Formula, Symmetry, Method, ρ_DMFT(600 K) [micro-ohm cm], Paramagnetic-state thermoelectric power at 600 K from dynamical mean-field theory [uV/K]
Fe₄Ni₅Zn, "Pmmm, #47", "r2SCAN+DMFT at 600 K with a fixed double counting, paramagnetic, with an assumed rate for phonons", 96, -2
Ni2MnGa, I4/mmm, "r2SCAN+DMFT at 600 K with a fixed double counting, paramagnetic, with an assumed rate for phonons", 101, 1